Calculated properties

compound	space group	case	method	remark	result
SiAsTe₃	R3̄, no. 148	As vacancy, at the chemical potential limit most favorable to the defect	r2SCAN+rVV10 with HSE06 band edges	From another starting structure this defect rearranged the whole cell, so a lower form exists, its energies are upper limits, and its levels may be wrong	formation energy with the Fermi level at midgap -0.10 eV
Cr₅Te₆Se₂	C2/m, no. 12	-	HSE	-	maximum site-projected spin moment 3.300 μ_B
ordered Cd₀.₇₅Zn₀.₂₅O	P4̄3m, no. 215	electrons as charge carriers	r2SCAN+SOC	The undoped crystal's own electrons and holes change the coefficient by 10 μV/K or more up to 10¹⁸ per cm³ at 600 K and up to 10¹⁹ at 900 K, and the second set's often at heavier doping and lower temperature too. Those values hang on the gap, and on giving electrons and holes the same relaxation time. r2SCAN usually makes a gap too narrow. HSE06 gives these bands a gap of 1.21 eV	largest ratio of power factor to scattering time at 300 K 0.85 ×10¹⁰ W/(m K² s); largest ratio of power factor to scattering time at 600 K 2.7 ×10¹⁰ W/(m K² s); largest ratio of power factor to scattering time at 900 K 5.8 ×10¹⁰ W/(m K² s)
AgCa₂Sr₈	Immm, no. 71	-	r²SCAN	-	enthalpy of formation 0.0 eV per atom
Ta₆Sr₃Si₄O₂₆	P6̄2m, no. 189	substitutional Al on the Si site	HSE	further charges may be stable	E(0/-1) - E_VBM 0.97 eV; E_CBM - E(0/-1) 3.74 eV
zirconium disulfide	R3̄m, no. 166	+0.5% isotropic strain within the (0001) plane	PET-OMAD-S+D3(BJ) (machine-learned potential)	-	lowest optical phonon frequency at Γ (imaginary shown as negative) 28.01 cm^-1
SiAs₂Te₄	R3̄m, no. 166	-	r2SCAN+SOC	The undoped crystal's own electrons and holes change the coefficient by 10 μV/K or more up to 10²⁰ per cm³ at 300 K, up to 10²⁰ at 600 K and up to 10²¹ at 900 K, and the second set's often at heavier doping and lower temperature too. Those values, of which some even have their sign reversed, hang on the overlap, and on giving electrons and holes the same relaxation time. r2SCAN can close a real gap. HSE06 gives these bands a gap of 0.02 eV	σ/τ (undoped, 300 K) 12 ×10¹⁸ per Ω m s; σ/τ (undoped, 600 K) 24 ×10¹⁸ per Ω m s
Ba11Cd6Sb12	C2/m	-	r2SCAN+rVV10 shifted to the HSE06 gap	-	computed absorption threshold measured from the band-gap energy 0.33 eV; threshold energy for direct absorption of 10 per micrometer 1.78 eV; direct optical absorption coefficient α at λ = 589 nm 21 per μm; ideal solar cell efficiency η (thickness L = 0.5 μm, direct absorption) 18.2 %